PET-OMat-S (machine-learned potential) gives tetragonal Hf₄MoWPb₂ (space group P4/mmm) (remark: doubtful: it relaxed to a cell whose proportions differ from the given one's by over 8%) a unit cell volume of 168.8 Å³ and a number of formula units Z of 1.

r2SCAN meta-GGA predicts that cubic RuCu₂Al (space group Fm-3m) has a volume of the conventional unit cell (Z = 4) of 203.9 Å³.

r2SCAN meta-GGA predicts that RbKCl2F2 (space group I4mm) has a unit cell volume of 280.3 Å³, a number of formula units Z of 2 and a volume per atom of 23.36 Å³.

DFT-LDA predicts that trigonal Mg₂CdZn₃S₆ (space group P3m1) has a cell volume V of 201.6 Å³ and a number of atoms in the cell of 12.

MACE-MPA-0 (machine-learned potential) predicts that cubic Sn₂ZrPbO₆ (space group Fm-3m) has a conventional cell volume (40 atoms) of 599.9 Å³.

PET-OMat-S (machine-learned potential) gives Au7Ag (space group Fm-3m) a volume of the conventional unit cell (Z = 4) of 573.4 Å³.

optB88-vdW predicts that cubic Co₃Si (space group Fm-3m) has a volume of the unit cell (16 atoms) of 172.8 Å³.

r2SCAN meta-GGA predicts that trigonal La₂Be₄O₇ (space group P312) has a unit cell volume (Z = 1) of 150.2 Å³ and a volume per atom of 11.55 Å³.

r2SCAN meta-GGA gives monoclinic Tl₃AsSeS₂ (space group Cm) a unit cell volume of 399.8 Å³, a number of atoms in the cell of 14 and a volume per atom of 28.56 Å³.

DFT (PBEsol) predicts that Pt2AlSn2 (space group P-4m2) has a unit cell volume of 113.8 Å³, a number of atoms in the cell of 5 and a volume per atom of 22.75 Å³.

r2SCAN meta-GGA gives orthorhombic Mo₅B₆ (space group Cmmm) a volume of the unit cell of 216.7 Å³ and a number of formula units Z of 2.

DFT (PBEsol) predicts that Mg2Cd3SeTe4 (space group Cm) has a conventional cell volume (20 atoms) of 645.9 Å³ and a volume per atom of 32.30 Å³.